First-principles data

crystal  space group  functional  result
Zr6ZnIn5  Cmmm, no. 65  r²SCAN  unscreened Drude plasma frequency ħω_p 4.46 eV; minimum unscreened plasma energy over polarizations 3.24 eV; ħω of the lowest plasmon 14.31 eV; solar absorptance of an opaque sample 47 %; T_lum (film thickness 10 nm) 30 %; hyperbolic window width 0.00 eV
SrLaSeS  R3m, no. 160  r²SCAN+rVV10  unscreened Drude plasma frequency ħω_p 3.74 eV; minimum unscreened plasma energy over polarizations 3.39 eV; ħω of the lowest plasmon 1.64 eV; energy width of the transparent range above the plasmon 0.00 eV; solar absorptance of an opaque sample 61 %; T_lum (film thickness 10 nm) 82 %
Sc2Ag3Zn4  P-3m1, no. 164  r²SCAN  unscreened Drude plasma frequency ħω_p 4.11 eV; minimum unscreened plasma energy over polarizations 3.87 eV; ħω of the lowest plasmon 11.66 eV; negative of the ratio of the real to the imaginary part of the permittivity at 633 nm 0.39; solar absorptance of an opaque sample 40 %; T_lum (film thickness 10 nm) 32 %
Ca3Ag3SiP2  P-62m  r²SCAN  unscreened Drude plasma frequency ħω_p 2.82 eV; minimum unscreened plasma energy over polarizations 2.12 eV; ħω of the lowest plasmon 1.35 eV; energy width of the transparent range above the plasmon 0.00 eV; solar absorptance of an opaque sample 61 %; T_lum (film thickness 10 nm) 34 %
LaNiGa2  Cmmm  r²SCAN  unscreened Drude plasma frequency ħω_p 4.00 eV; minimum unscreened plasma energy over polarizations 2.02 eV; ħω of the lowest plasmon 13.35 eV; negative of the ratio of the real to the imaginary part of the permittivity at 633 nm 0.07; solar absorptance of an opaque sample 45 %; T_lum (film thickness 10 nm) 32 %
NiCu3Al6  P3m1  r²SCAN  unscreened Drude plasma frequency ħω_p 5.54 eV; minimum unscreened plasma energy over polarizations 4.61 eV; ħω of the lowest plasmon 16.42 eV; solar absorptance of an opaque sample 42 %; T_lum (film thickness 10 nm) 17 %; hyperbolic window width 0.00 eV
Ca2GaGe3  Cm  r²SCAN  unscreened Drude plasma frequency ħω_p 3.98 eV; minimum unscreened plasma energy over polarizations 3.63 eV; ħω of the lowest plasmon 14.28 eV; solar absorptance of an opaque sample 43 %; T_lum (film thickness 10 nm) 21 %; hyperbolic window width 0.00 eV
Ca3Cu2Ga4  C2/m, no. 12  r²SCAN  unscreened Drude plasma frequency ħω_p 3.94 eV; minimum unscreened plasma energy over polarizations 2.87 eV; ħω of the lowest plasmon 12.78 eV; negative of the ratio of the real to the imaginary part of the permittivity at 633 nm 0.62; solar absorptance of an opaque sample 37 %; T_lum (film thickness 10 nm) 29 %
Mg2Ni2Al  C2/c  r²SCAN  unscreened Drude plasma frequency ħω_p 3.94 eV; minimum unscreened plasma energy over polarizations 3.17 eV; ħω of the lowest plasmon 14.08 eV; negative of the ratio of the real to the imaginary part of the permittivity at 633 nm 0.42; solar absorptance of an opaque sample 35 %; T_lum (film thickness 10 nm) 26 %
CaPdP  P-6m2, no. 187  r²SCAN  unscreened Drude plasma frequency ħω_p 5.12 eV; minimum unscreened plasma energy over polarizations 0.69 eV; ħω of the lowest plasmon 3.66 eV; energy width of the transparent range above the plasmon 0.00 eV; solar absorptance of an opaque sample 47 %
Ca2Pt4CuAs3  P-4m2, no. 115  r²SCAN  unscreened Drude plasma frequency ħω_p 4.24 eV; minimum unscreened plasma energy over polarizations 3.48 eV; ħω of the lowest plasmon 14.37 eV; solar absorptance of an opaque sample 48 %; T_lum (film thickness 10 nm) 34 %; hyperbolic window width 0.00 eV